Computed values

crystal, space group, theory, result
CeIr3B2, P6/mmm, r2SCAN, site moments (Ce) 0.86 μB; site moments (Ir) -0.04 μB
NpAm4O10, I4/mmm, r2SCAN, site moments (Np) 2.32 μB
Cr2SeSBr2, "Pmm2, #25", r2SCAN+rVV10, site moments (Se) -0.13 μB; site moments (S) -0.13 μB
Rb2IrCl6, "Fm-3m, #225", r2SCAN+rVV10, site moments (Ir) 0.52 μB; site moments (Cl) 0.05 μB